Calculated properties

We ran r²SCAN+rVV10 on NbOCl3 in P-421m and found that its mean vibrational wavenumber of the Nb sublattice is 221 cm⁻¹, its mean vibrational wavenumber of the O sublattice is 426 cm⁻¹ and its mean vibrational wavenumber of the Cl sublattice is 185 cm⁻¹. We ran r²SCAN on ZrCuSiAs-type MnLaAsO in P4/nmm, #129 and found that its mean vibrational wavenumber of the La sublattice is 131 cm⁻¹, its mean vibrational wavenumber of the Mn sublattice is 176 cm⁻¹, its mean vibrational wavenumber of the As sublattice is 153 cm⁻¹ and its mean vibrational wavenumber of the O sublattice is 363 cm⁻¹. When MnBa₂TeO₆ in Fm3̄m, #225 is calculated with r²SCAN+U, the mean vibrational wavenumber of the Ba sublattice is 110 cm⁻¹, the mean vibrational wavenumber of the Mn sublattice is 193 cm⁻¹, the mean vibrational wavenumber of the Te sublattice is 258 cm⁻¹ and the mean vibrational wavenumber of the O sublattice is 386 cm⁻¹. We ran r²SCAN on half-Heusler PdMgSb and found that its mean vibrational wavenumber of the Mg sublattice is 212 cm⁻¹, its mean vibrational wavenumber of the Pd sublattice is 118 cm⁻¹ and its mean vibrational wavenumber of the Sb sublattice is 121 cm⁻¹. When Ga₃Co₂Mn in P4/mmm, #123 is calculated with r²SCAN, the mean vibrational wavenumber of the Mn sublattice is 173 cm⁻¹, the mean vibrational wavenumber of the Co sublattice is 192 cm⁻¹ and the mean vibrational wavenumber of the Ga sublattice is 180 cm⁻¹. When orthorhombic silver(II) fluoride is calculated with r²SCAN, the mean vibrational wavenumber of the Ag sublattice is 147 cm⁻¹ and the mean vibrational wavenumber of the F sublattice is 252 cm⁻¹. When AlInBaF₆ in P3m1, #156 is calculated with r²SCAN, the mean vibrational wavenumber of the Ba sublattice is 83 cm⁻¹, the mean vibrational wavenumber of the In sublattice is 75 cm⁻¹, the mean vibrational wavenumber of the Al sublattice is 452 cm⁻¹ and the mean vibrational wavenumber of the F sublattice is 278 cm⁻¹. We ran r²SCAN on RhPdF₆ in R3̄, #148 and found that its mean vibrational wavenumber of the Pd sublattice is 206 cm⁻¹, its mean vibrational wavenumber of the Rh sublattice is 256 cm⁻¹ and its mean vibrational wavenumber of the F sublattice is 318 cm⁻¹. When ScLiSe₂ in R3̄m, #166 is calculated with r²SCAN, the mean vibrational wavenumber of the Li sublattice is 201 cm⁻¹, the mean vibrational wavenumber of the Sc sublattice is 197 cm⁻¹ and the mean vibrational wavenumber of the Se sublattice is 137 cm⁻¹. When Co2Si-type distrontium germanide is calculated with r²SCAN, the mean vibrational wavenumber of the Sr sublattice is 97 cm⁻¹ and the mean vibrational wavenumber of the Ge sublattice is 113 cm⁻¹. We ran r²SCAN on CoNa₃O₂ in P4₂/mnm, #136 and found that its mean vibrational wavenumber of the Na sublattice is 184 cm⁻¹, its mean vibrational wavenumber of the Co sublattice is 199 cm⁻¹ and its mean vibrational wavenumber of the O sublattice is 378 cm⁻¹. When BaGeAs₂O₈ in C2/m, #12 is calculated with r²SCAN, the mean vibrational wavenumber of the Ba sublattice is 87 cm⁻¹, the mean vibrational wavenumber of the Ge sublattice is 281 cm⁻¹, the mean vibrational wavenumber of the As sublattice is 336 cm⁻¹ and the mean vibrational wavenumber of the O sublattice is 477 cm⁻¹. We ran r²SCAN+U on gillespite-type CrCaSi₄O₁₀ and found that its mean vibrational wavenumber of the Ca sublattice is 203 cm⁻¹, its mean vibrational wavenumber of the Cr sublattice is 248 cm⁻¹, its mean vibrational wavenumber of the Si sublattice is 604 cm⁻¹ and its mean vibrational wavenumber of the O sublattice is 514 cm⁻¹. When SnCdGeAsP in P1, #1 is calculated with r²SCAN, the centroid of the phonon DOS is 160 cm⁻¹, the first-moment Debye temperature is 308 K, the largest gap in the vibrational density of states (VDOS) is 37 cm⁻¹, the vibrational zero-point energy is 29.8 meV atom⁻¹ and the heat capacity per unit mass at constant volume and 298 K is 0.286 J g⁻¹ K⁻¹. When Sn₂Ca₆NF in Fm3̄m, #225 is calculated with r²SCAN, the mean vibrational wavenumber of the Ca sublattice is 175 cm⁻¹, the mean vibrational wavenumber of the Sn sublattice is 94 cm⁻¹, the mean vibrational wavenumber of the N sublattice is 415 cm⁻¹ and the mean vibrational wavenumber of the F sublattice is 197 cm⁻¹. When MnNiMg₁₄O₁₆ in Pmmm, #47 is calculated with r²SCAN+U, the mean vibrational wavenumber of the Mg sublattice is 345 cm⁻¹, the mean vibrational wavenumber of the Ni sublattice is 233 cm⁻¹, the mean vibrational wavenumber of the Mn sublattice is 231 cm⁻¹ and the mean vibrational wavenumber of the O sublattice is 442 cm⁻¹. We ran r²SCAN on Ir₄Ca₃Ge₄ in I4̄3m, #217 and found that its mean vibrational wavenumber of the Ca sublattice is 147 cm⁻¹, its mean vibrational wavenumber of the Ir sublattice is 125 cm⁻¹ and its mean vibrational wavenumber of the Ge sublattice is 192 cm⁻¹. When MnRb₂S₂ in Ibam, #72 is calculated with r²SCAN+rVV10, the mean vibrational wavenumber of the Rb sublattice is 77 cm⁻¹, the mean vibrational wavenumber of the Mn sublattice is 172 cm⁻¹ and the mean vibrational wavenumber of the S sublattice is 198 cm⁻¹. When platinum disulfide in Fd3̄m, #227 is calculated with r²SCAN, the mean vibrational wavenumber of the Pt sublattice is 154 cm⁻¹ and the mean vibrational wavenumber of the S sublattice is 297 cm⁻¹. When potassium tetrafluoroindate in Pnma, #62 is calculated with r²SCAN, the mean vibrational wavenumber of the K sublattice is 121 cm⁻¹, the mean vibrational wavenumber of the In sublattice is 184 cm⁻¹ and the mean vibrational wavenumber of the F sublattice is 265 cm⁻¹. When TaTi₃N₄ in Pm3̄m, #221 is calculated with r²SCAN, the mean vibrational wavenumber of the Ti sublattice is 222 cm⁻¹, the mean vibrational wavenumber of the Ta sublattice is 129 cm⁻¹ and the mean vibrational wavenumber of the N sublattice is 526 cm⁻¹. When Ag₂GeS₃ in Imm2, #44 is calculated with r²SCAN, the centroid of the phonon DOS is 176 cm⁻¹, the first-moment Debye temperature is 337 K, the largest gap in the vibrational density of states (VDOS) is 52 cm⁻¹, the vibrational zero-point energy is 32.7 meV atom⁻¹ and the heat capacity per unit mass at constant volume and 298 K is 0.359 J g⁻¹ K⁻¹. We ran r²SCAN on NiSrC₂ in Amm2, #38 and found that its centroid of the phonon DOS is 389 cm⁻¹, its first-moment Debye temperature is 747 K, its largest gap in the vibrational density of states (VDOS) is 923 cm⁻¹, its vibrational zero-point energy is 72.4 meV atom⁻¹ and its heat capacity per unit mass at constant volume and 298 K is 0.448 J g⁻¹ K⁻¹. We ran r²SCAN on pyrite-type MgSe₂ and found that its mean vibrational wavenumber of the Mg sublattice is 220 cm⁻¹ and its mean vibrational wavenumber of the Se sublattice is 145 cm⁻¹. When FeZnP₂O₇ in P1̄, #2 is calculated with r²SCAN+U, the mean vibrational wavenumber of the Zn sublattice is 164 cm⁻¹, the mean vibrational wavenumber of the Fe sublattice is 199 cm⁻¹, the mean vibrational wavenumber of the P sublattice is 645 cm⁻¹ and the mean vibrational wavenumber of the O sublattice is 521 cm⁻¹.